Computed values

With r2SCAN, for the best-conducting or the mean polarisation, we obtain for Sr2Cu15Zn2 [R-3m] (remark: above a zero of ε1 at 7.11 eV that is too damped to count) a ħω_p of the lowest plasmon (most conductive polarisation or polarisation average) of 10.00 eV. With r2SCAN, for the best-conducting or the mean polarisation, we obtain for Ba5Bi6O18 [P321] a ħω_p of the lowest plasmon (most conductive polarisation or polarisation average) of 1.68 eV. Calculations on Ti5Si3N [P6_3/mcm, no. 193] with r2SCAN, for the best-conducting or the mean polarisation (remark: above a zero of ε1 at 0.59 eV that is too damped to count) yield a ħω_p of the lowest plasmon (most conductive polarisation or polarisation average) of 17.11 eV. With r2SCAN, for the best-conducting or the mean polarisation, we obtain for KZr5S8 [C2/m, no. 12] (remark: above a zero of ε1 at 0.35 eV that is too damped to count) a ħω_p of the lowest plasmon (most conductive polarisation or polarisation average) of 18.23 eV. With r2SCAN, for the best-conducting or the mean polarisation, we obtain for Ca5Mg12Al12 [I-43m, no. 217] (remark: above a zero of ε1 at 0.43 eV that is too damped to count) a ħω_p of the lowest plasmon (most conductive polarisation or polarisation average) of 12.56 eV. With r2SCAN, for the best-conducting or the mean polarisation, we obtain for HoMgSn [I4/mmm] (remark: above a zero of ε1 at 1.46 eV that is too damped to count) a ħω_p of the lowest plasmon (most conductive polarisation or polarisation average) of 13.74 eV. With r2SCAN+rVV10, for the best-conducting or the mean polarisation, we obtain for Bi2Hg4TaF12 [P1] (wavelength: 633, thickness: 10) a ħω_p of the lowest plasmon (most conductive polarisation or polarisation average) of 3.37 eV. Calculations on RbMoO3 [Pm-3m, no. 221] with r2SCAN, for the best-conducting or the mean polarisation yield a ħω_p of the lowest plasmon (most conductive polarisation or polarisation average) of 2.04 eV. With r2SCAN, for the best-conducting or the mean polarisation, we obtain for MgAl2Zr6N9 [R3m, no. 160] a ħω_p of the lowest plasmon (most conductive polarisation or polarisation average) of 2.51 eV. With r2SCAN+rVV10, for the best-conducting or the mean polarisation, we obtain for B2 LuCu (remark: above a zero of ε1 at 2.59 eV that is too damped to count) a ħω_p of the lowest plasmon (most conductive polarisation or polarisation average) of 11.67 eV. Calculations on B27 TiSi (wavelength: 633, thickness: 10) with r2SCAN, for the best-conducting or the mean polarisation (remark: above a zero of ε1 at 0.28 eV that is too damped to count) yield a ħω_p of the lowest plasmon (most conductive polarisation or polarisation average) of 18.93 eV. With r2SCAN, for the best-conducting or the mean polarisation, we obtain for PuVSi3 [P6_3/mmc, no. 194] (remark: above a zero of ε1 at 4.11 eV that is too damped to count) a ħω_p of the lowest plasmon (most conductive polarisation or polarisation average) of 17.48 eV.